CoK4Sb2 [#20] by DFT (PBE) → total magnetic moment 0.00 μB per formula unit
Fe3Te [#129] by r2SCAN meta-GGA (remark: the magnetic order is undecided) → total magnetic moment 8.53 μB per formula unit
IrNbSi [#62] by r2SCAN meta-GGA → total magnetic moment 0.00 μB per formula unit
KSbS2 [Pc] by HSE06+D3 → total magnetic moment 0.00 μB per formula unit
PbGeTe2 [#160] by r2SCAN meta-GGA → total magnetic moment 0.00 μB per formula unit
AgRu2O4 [Pnma] by r2SCAN meta-GGA → total magnetic moment 0.00 μB per formula unit
NiHo2BaO5 [#71] by DFT (PBE) (remark: 4f moments left out) → total magnetic moment 0.00 μB per formula unit
CuAsO3 [R-3] by r2SCAN+D4 → total magnetic moment 0.00 μB per formula unit
CsPa2S5 [Immm] by r2SCAN+rVV10 → total magnetic moment 1.00 μB per formula unit
InLiSe2 [#166] by r2SCAN meta-GGA → total magnetic moment 0.00 μB per formula unit
Ag3Mg3EuBa2 [#38] by DFT (PBE) → total magnetic moment 0.00 μB per formula unit
Fe2P [#189] by revTPSS → total magnetic moment 2.97 μB per formula unit
Ni3MnLa2Sb4 [#115] by r2SCAN meta-GGA → total magnetic moment 0.00 μB per formula unit
NaAsTe2 [#166] by r2SCAN+rVV10 → total magnetic moment 0.00 μB per formula unit
KHB2O4 [P1] by HSE06 hybrid DFT → total magnetic moment 0.00 μB per formula unit
Ni2Te2BrCl [#25] by r2SCAN+rVV10 → total magnetic moment 0.11 μB per formula unit
Fe5GeB2 [#140] by r2SCAN meta-GGA → total magnetic moment 11.66 μB per formula unit
wolframite-type MoMnO4 [#13] by r2SCAN+rVV10 (remark: in its own antiferromagnetic order) → total magnetic moment 0.00 μB per formula unit
PdMg4CaLi [#63] by DFT (PBEsol) → total magnetic moment 0.00 μB per formula unit
Pd7Fe5 [#12] by r2SCAN meta-GGA → total magnetic moment 17.78 μB per formula unit
VWGe4 [#22] by r2SCAN meta-GGA (remark: another spin order may be lower) → total magnetic moment 1.00 μB per formula unit
Ag2Ru3Te6S [Pmn21] by r2SCAN+rVV10 → total magnetic moment 0.00 μB per formula unit
Sc8Se3S4 [#12] by r2SCAN+rVV10 → total magnetic moment 0.00 μB per formula unit
Zr2MnTl2Te6 [#12] by r2SCAN+rVV10 → total magnetic moment 0.00 μB per formula unit
Eu2Si [#62] by r2SCAN meta-GGA → total magnetic moment 14.00 μB per formula unit
PtCoNd2O6 [#14] by r2SCAN+U (remark: 4f moments left out) → total magnetic moment 0.00 μB per formula unit
Ca12V7WO32 [P1] by r2SCAN meta-GGA (remark: the magnetic order is undecided) → total magnetic moment 1.00 μB per formula unit
InGeCrF6 [#143] by PBEsol+SOC (remark: another spin order may be lower) → total magnetic moment 3.00 μB per formula unit
Ga3OsTb [#221] by r2SCAN meta-GGA (remark: 4f moments left out) → total magnetic moment 0.00 μB per formula unit
D03 Mn3Si by r2SCAN meta-GGA → total magnetic moment 1.0 μB per formula unit
V2Rb4O7 [#12] by r2SCAN+rVV10 → total magnetic moment 0.00 μB per formula unit
NiV4Ba5O15 [#65] by PBE+U (remark: another spin order may be lower) → total magnetic moment 4.0 μB per formula unit